First-principles data

With r2SCAN+U, we obtain for orthorhombic NiCuRb2O4 (space group Fdd2, No. 43) a size of the Ni NMR quadrupolar coupling CQ of 54.3 MHz and a highest Ni NQR frequency of 28.6 MHz. With WC, we obtain for trigonal Bi2ZrCu2 (space group P-3m1, No. 164) an electronic DOS in a window of about ±0.2 eV centered on the Fermi energy of 0.409 states/eV per atom. With r2SCAN, we obtain for CaS3O10 (space group P21/c) an average on-site IFC (Ca) of 102 N/m, an average on-site IFC (S) of 1266 N/m and an average on-site IFC (O) of 402 N/m. Calculations on monoclinic Ti2Gd2O7 (space group C2/m, No. 12) with HSE06+BSE (remark: doubtful) yield a binding energy of the lowest zero-momentum exciton of 1.208 eV, a first bright exciton energy EX of 4.497 eV and an index of refraction at 589 nm (excitons included) of 2.029. Experiment gives Ti2Gd2O7 (Fd-3m) a refractive index of 2.34 (film, approximate). Calculations on SrRh2SnSb (space group P4/nmm) with r2SCAN yield a maximum spin moment within an atomic sphere of 0.21 μB. Calculations on orthorhombic Mg4CN4 (space group Pnma, No. 62) with r2SCAN shifted to the HSE06 gap yield a direct absorption edge (α = 1 μm⁻¹) of 3.38 eV, a computed absorption onset relative to the band gap of 0.16 eV, a direct absorption edge (α = 10 μm⁻¹) of 4.61 eV, a linear absorption coefficient (direct transitions, 589 nm) of 0.00 per μm and an ideal PCE at 0.5 μm absorber thickness (direct transitions only) of 1.8 %. Calculations on orthorhombic VGaO4 (space group Cmcm, No. 63) with CHGNet 0.3.0 (machine-learned potential) yield a lowest ω_opt(Γ) (< 0 if imaginary) of 98.62 cm⁻¹. Calculations on bcc W (100) deposited on monoclinic Ta2O5 (111) with r2SCAN+rVV10 yield a minimum atom–atom distance between film and substrate of 1.90 Å and an interfacial dipole energy of -0.178 eV. With r2SCAN+U+rVV10, we obtain for monoclinic MoC3OS2Cl7 (space group Pc, No. 7) a me* at 20° from a of 3.4 m₀, an electron m* at 20° relative to the a–b plane normal of 5.5 m₀ and an electron effective mass along b of 18 m₀. With HSE06, we obtain for monoclinic C2H8Cl3CuN (space group C2/c, No. 15) a size of the largest magnetic moment inside any copper atomic sphere of 0.66 μB and a size of the largest magnetic moment inside any chlorine atomic sphere of 0.13 μB. Calculations on holes in monoclinic BeAs2 (space group C2/c, No. 15) with r2SCAN with spin–orbit coupling (remark: The undoped crystal's own electrons and holes change the coefficient by 10 μV/K or more up to 10¹⁸ per cm³ at 600 K and up to 10¹⁹ at 900 K, and the second set's often at heavier doping and lower temperature too. Those values hang on the gap, and on giving electrons and holes the same relaxation time. r2SCAN usually makes a gap too narrow. HSE06 gives these bands a gap of 0.92 eV) yield a thermoelectric power at 600 K and a carrier density of 1e+18 cm⁻³ of 457 uV/K, a thermoelectric power at 600 K and a carrier density of 1e+19 cm⁻³ of 314 uV/K, a thermoelectric power at 600 K and a carrier density of 1e+20 cm⁻³ of 165 uV/K and a thermoelectric power at 600 K and a carrier density of 1e+21 cm⁻³ of 67 uV/K. Calculations on tetragonal Ag4TeS4 (space group I4/m, No. 87) with r2SCAN yield a free-carrier plasma energy without interband screening of 2.68 eV, a smallest principal value of unscreened ħω_p of 2.27 eV, a lowest plasmon frequency of 1.97 eV, a width of the transparency window above the plasmon of 0.00 eV, a fraction of incident sunlight absorbed by an opaque specimen of 63 % and a T_lum (film thickness 10 nm) of 58 %. Calculations on rhombohedral Nd4Ge3S12 (space group R3c, No. 161) with r2SCAN yield a principal component of the electric field gradient at the germanium site of 4.88 ×10²¹ V/m², an asymmetry parameter η of the Ge EFG tensor of 0.72, a size of the Ge NMR quadrupolar coupling CQ of 23.1 MHz and a highest Ge NQR frequency of 3.69 MHz. With MACE-MPA-0 (machine-learned potential), we obtain for orthorhombic In2Co(100) (space group Fddd, No. 70) (d_slab = 5.2 Å) a surface energy per unit area of 0.90 J/m^2. Calculations on tetragonal GaFe4Ti3 (space group P4/mmm, No. 123) ((001) biaxial strain, ε = +1.5%) with r2SCAN yield a computed energy band gap of 0.00 eV. With r2SCAN, we obtain for orthorhombic CdNiZr (space group Cmcm, No. 63) a mean Bader atomic volume of zirconium of 14.9 Å³, a mean Bader atomic volume of nickel of 16.2 Å³ and a mean Bader atomic volume of cadmium of 22.6 Å³. Calculations on rhombohedral Fe9Mo2Hf (space group R-3m, No. 166) with r2SCAN with spin–orbit coupling yield a μ₀M_spin of 1.53 T. With r2SCAN, we obtain for La2Ti2O7 (space group Cmc21) (remark: without LO-TO splitting) a highest Γ-point phonon frequency of 816 cm⁻¹. With r2SCAN+rVV10 shifted to the HSE06 gap, we obtain for C18H20Cl6N2Si2 (space group P-1) a n∞ of 1.72, an ε∞ of 2.95, an index of refraction at 589 nm of 1.75, a long-wavelength birefringence of 0.133, an optical birefringence at 589 nm of 0.140 and a V-number of 28. Calculations on YHfTaB6 (space group P-6m2) with r2SCAN yield a bulk modulus B of 242 GPa. With r2SCAN, we obtain for alpha-AlH3 (300 K) a frequency below which phonons contribute 50% of κL of 170 cm⁻¹ and a frequency below which phonons contribute 90% of κL of 272 cm⁻¹. Calculations on MgHg2CdSe4 (space group I-42m) with r2SCAN with spin–orbit coupling yield a valence-band split-off energy of 0.30 eV, a spin splitting of the valence band of 4 meV, a valence-band spin-splitting constant of 0.33 eV Å, a conduction-band spin splitting of 0.00 meV and a spin-splitting coefficient α for conduction electrons of 0.16 eV Å. Calculations on VMoO5 (space group P4/n) with r2SCAN+U+rVV10 yield a size of the Mo NMR quadrupolar coupling CQ of 1.93 MHz and a highest Mo NQR frequency of 0.579 MHz. With r2SCAN, we obtain for TiPd6Au2 (space group C2/m) an interband ε2 at 0.5 eV of 91, an interband ε2 at 0.75 eV of 63, an interband ε2 at 1 eV of 55, an interband ε2 at 1.25 eV of 47, an interband ε2 at 1.5 eV of 44 and an interband ε2 at 2 eV of 28. With r2SCAN, we obtain for monoclinic Ga4In5Zn (space group C2/m, No. 12) a 450 nm reflectance of 90 %, a 550 nm reflectance of 91 %, a 633 nm reflectance of 90 % and a 650 nm reflectance of 90 %. With r2SCAN+U, we obtain for Cs2V3MoF12 (space group R-3m) a site-projected magnetic moment of V of 2.02 μB and a site-projected magnetic moment of Mo of 1.76 μB. With PBEsol, we obtain for rhombohedral RhAgSe2 (space group R-3m, No. 166) an elastic stiffness c13 of 75.82 GPa, an elastic stiffness c33 of 102.5 GPa, an elastic stiffness c44 of 7.54 GPa, a Poisson's ratio from the Hill-averaged bulk and shear moduli of 0.442, a longitudinal sound velocity vl (polycrystalline) of 3.524 km s⁻¹ and a polycrystalline transverse sound velocity of 1.134 km s⁻¹. Calculations on monoclinic Cr3NaO8 (space group C2/m, No. 12) with r2SCAN+U yield a formation energy per atom of -1.92 eV/atom. With PBEsol+DMFT at 600 K with a fixed double counting, we obtain for orthorhombic FeMnB2 (space group Pmc21, No. 26) a DMFT magnetic-ion character of the band-edge states (lesser of the two edge values, 0 if there is no gap or a broad band defines it) of 0.00 %. With r2SCAN, we obtain for La3Fe4Ga4 (space group I-43m) a d ln M/d ln V of 0.68 and a hydrostatic bulk modulus of 74.4 GPa. Calculations on orthorhombic VZrO2Cl2 (space group Pmm2, No. 25) with HSE06 yield a computed smallest direct band-gap energy Eg,dir of 2.15 eV. With r2SCAN+rVV10 with HSE06 band edges, we obtain for V(Cu) in tetragonal SnCdCuAgSe4 (space group I-4, No. 82) an acceptor level (0/1-) above Ev of 0.03 eV and an acceptor level (0/1-) below Ec of 0.58 eV.